Calculated properties

orthorhombic intermetallic MgAuGa$_{2}$ in Cmcm by DFT (r2SCAN) -> interband ε2 (0.5 eV) 36, interband ε2 (0.75 eV) 36, interband ε2 (1 eV) 32, interband ε2 (1.25 eV) 34, interband ε2 (1.5 eV) 31, interband ε2 (2 eV) 26
orthorhombic intermetallic La$_{2}$Zn$_{5}$Pb in Cmcm by DFT (r2SCAN) -> interband ε2 (3 eV) 15, interband ε2 (5 eV) 7.4
monoclinic intermetallic La$_{3}$Ni$_{2}$Sn$_{4}$ in C2/m by DFT (r2SCAN) -> interband ε2 (0.5 eV) 35, interband ε2 (0.75 eV) 28, interband ε2 (1 eV) 28, interband ε2 (1.25 eV) 23, interband ε2 (1.5 eV) 19, interband ε2 (2 eV) 17
tetragonal intermetallic MgNb$_{2}$Rh$_{2}$ in P4/mbm by DFT (r2SCAN) -> interband ε2 (3 eV) 18, interband ε2 (5 eV) 13